Computed values

At the r2SCAN with HSE06 band edges level, Ca on Sr's site in SrCa3O4 in Pm-3m (in the growth that favours it most) (remark: Its formation energy is below zero at every Fermi level, so either the crystal takes up this defect in bulk, or a competing phase that would limit it isn't listed) shows an E_f(q = 0, E_F = E_VBM) of -0.40 eV.